{"formula": "In2Te5", "sg": "I4/m", "case": "-1.5% biaxial strain in the (001) plane", "xc": "HSE12s", "computed min. direct gap [eV]": 1.645, "ΔE vs. the undeformed cell [meV atom⁻¹]": 1.509, "mean in-plane stress σ_∥ (positive = tensile) [GPa]": -0.482}